DFT results

Crystal & Space group & Theory & Result \\
\hline
HfZrN$_{2}$ & P4/nmm & PBE & unit-cell volume (8 atoms) 95.56 Å³ \\
Ge$_{5}$As$_{4}$ & C2/m & r2SCAN & unit-cell volume (36 atoms) 1090 Å³ \\
nickel sulfate (NiSO$_{4}$) & Cmcm & optB86b-vdW & unit-cell volume (Z = 4) 254.4 Å³; volume per atom 10.60 Å³ \\
magnesium hafnate (MgHfO$_{3}$) & R$\bar{3}$ & PBEsol & unit-cell volume (hexagonal axes) 343.1 Å³; number of formula units Z 6 \\
SrZnSn & P$\bar{6}$m2 & r2SCAN & unit-cell volume (3 atoms) 85.80 Å³ \\
PdSnF8 & P-1 & r²SCAN+rVV10 & unit-cell volume 256.2 Å³; number of atoms in the cell 20 \\
In9Ga4BiP12 & R3 & r2SCAN & unit-cell volume (hexagonal axes, 78 atoms) 1933 Å³; volume per atom 24.78 Å³ \\
Ca$_{2}$TiMn$_{2}$O$_{8}$ & C2/m & PET-OMat-S+D3(BJ) (machine-learned potential) & unit-cell volume 311.8 Å³; number of formula units Z 2; volume per atom 11.99 Å³ \\